tetragonal Pa<sub>2</sub>Ru<sub>2</sub>Sn (I4<sub>1</sub>/amd) by DFT (r2SCAN) → cell volume V 434.6 Å³, number of atoms in the cell 20
monoclinic SnSiGe<sub>2</sub> (Cm) by DFT (LDA) → cell volume V 581.7 Å³, number of formula units Z 6, volume per atom 24.24 Å³
Al2CS (P3m1) by rSCAN → cell volume V 61.64 Å³, number of atoms in the cell 4
orthorhombic W<sub>2</sub>Re (Fmmm) by EAM (force field) → cell volume V 178.3 Å³, number of formula units Z 4